DFT results

r2SCAN meta-GGA gives Ag2U2O7 (space group Imma) a unit cell volume of 683.3 Å³ and a number of atoms in the cell of 44.
PET-OMAD-S+D3(BJ) (machine-learned potential) gives CaC2-II (space group C2/c) a unit cell volume of 180.7 Å³, a number of atoms in the cell of 12 and a volume per atom of 15.06 Å³.
r2SCAN+U gives Fe₂Mo₃O₁₂ (space group P2₁/c) a unit cell volume of 1108 Å³, a number of atoms in the cell of 68 and a volume per atom of 16.30 Å³.
r2SCAN meta-GGA predicts that V₂Rh₅Ga (space group Pbam) has a unit cell volume (Z = 2) of 216.8 Å³.
r2SCAN+rVV10 gives TlAgAlOF₅ (space group Imma) a unit cell volume (Z = 4) of 532.1 Å³ and a volume per atom of 14.78 Å³.
r2SCAN+rVV10 gives ErHgIn₂ (space group Cmcm) a unit cell volume of 370.6 Å³, a number of atoms in the cell of 16 and a volume per atom of 23.16 Å³.
HSE06 hybrid DFT gives Hf₃Si₄C₇ (space group R3m) a unit cell volume (hexagonal axes) of 531.3 Å³, a number of atoms in the cell of 42 and a volume per atom of 12.65 Å³.
DFT (PBEsol) predicts that SnCdSSe (space group R3m) has a unit cell volume (hexagonal axes, 12 atoms) of 360.3 Å³.